Simulation summary

Formula  Space group  Theory  Remark  Result
LiAg23S8F8  P1  r²SCAN  -  conventional cell volume 710.0 Å³; number of atoms in the cell 40
titanium zinc carbide (Ti5Zn2C3)  R-3m, #166  r²SCAN  -  unit cell volume (hexagonal axes, 30 atoms) 390.3 Å³; volume per atom 13.01 Å³
willemite-II trisilicon tetranitride  -  PW91  -  unit cell volume 274.8 Å³; number of atoms in the cell 28; volume per atom 9.812 Å³
Ag4CdN2  R-3m  LDA  -  unit cell volume (hexagonal axes) 328.2 Å³; number of atoms in the cell 21; volume per atom 15.63 Å³
Zr2TiSiO8  I-4, #82  GGA-PBE  -  cell volume (Z = 2) 252.3 Å³; volume per atom 10.51 Å³
zinc zirconium niobium nitride (ZnZrNb2N4)  Pnnm, #58  r²SCAN  -  cell volume 172.8 Å³; number of atoms in the cell 16
Sn4S5TeSe2  Cm, #8  PET-OMat-S (machine-learned potential)  -  unit cell volume 635.5 Å³; number of formula units Z 2
AcVO3  Pm-3m  r²SCAN+rVV10  -  unit cell volume (5 atoms) 61.55 Å³
Ta-Mo compound Ta4Mo  R-3m, #166  r²SCAN  -  unit cell volume (hexagonal axes, Z = 3) 262.2 Å³
magnesium copper sulfide (MgCu2S2)  P-3m1, #164  HSE06  -  unit cell volume 78.39 Å³; number of atoms in the cell 5
Mg3Zr  P4/mmm  PET-OMAD-S (machine-learned potential)  -  unit cell volume (Z = 1) 86.78 Å³
AlI3  P21/c  PET-MAD (a learned potential that was trained on r²SCAN), at its own relaxed structure and not DFT's  -  unit-cell volume (Z = 4) 702.7 Å³
InGa4P3As2  I-4m2, #119  r²SCAN  -  unit cell volume 444.9 Å³; number of formula units Z 2
trinickel tetraselenide  Fd-3m, #227  r²SCAN  -  unit cell volume 977.6 Å³; number of atoms in the cell 56
3R-copper indium oxide  -  GGA-PBEsol  -  unit-cell volume (hexagonal axes) 163.8 Å³; number of formula units Z 3
Hf-Co-Ga compound Hf2Co2Ga  Immm, #71  r²SCAN  -  cell volume V (Z = 2) 155.6 Å³
hafnium chromium nitride (HfCr3N4)  Pm-3m, #221  GGA-PBEsol  not the ground state  unit cell volume (Z = 1) 76.29 Å³
Sn5S2Se8  C2/m, #12  rev-vdW-DF2  -  cell volume 770.7 Å³; number of formula units Z 2
vanadium chromium oxide (VCrO2)  R-3m, #166  r²SCAN  not the ground state; doubtful: it relaxed to a cell whose proportions differ from the given one's by over 8%  unit cell volume (hexagonal axes, Z = 3) 143.1 Å³; volume per atom 11.93 Å³
Li3Al2GaS6  Cm  SevenNet-l3i5 (machine-learned potential)  -  volume of the unit cell (Z = 2) 429.7 Å³
ZnInGaSnN4  Pm, #6  r²SCAN  -  volume of the conventional unit cell (8 atoms) 108.2 Å³
MgCd4Se3S2  C2, #5  r²SCAN  -  volume of the unit cell 536.6 Å³; number of formula units Z 2; volume per atom 26.83 Å³
Hf-Cr-In compound Hf2CrIn  P4/mmm, #123  r²SCAN  -  unit cell volume (4 atoms) 75.54 Å³
Hf-Ti-Mo-Co compound HfTiMoCo  F-43m, #216  r²SCAN  -  cell volume V (Z = 4) 248.6 Å³